Crystal; Space group; Functional; Result
Ti8C5; No. 166; r²SCAN; "elastic constant (C11) 371 GPa; elastic constant (C12) 102 GPa; elastic constant (C13) 74.3 GPa; elastic constant (C33) 258 GPa; elastic constant (C44) 38.1 GPa; elastic constant (C14) -35.3 GPa"
CsCdInI4; P21/m; r²SCAN+rVV10; volume 43 Å³ per atom
PtPd3Mo2; No. 25; r²SCAN; "nearest neighbours (Pd–Pd) 2.70 Å; nearest neighbours (Mo–Pd) 2.73 Å; nearest neighbours (Pd–Pt) 2.73 Å; nearest neighbours (Mo–Pt) 2.75 Å"
Ti3CN2 (010) surface; No. 71; r²SCAN; adsorption energy of whole NH3 in r2SCAN -0.72 eV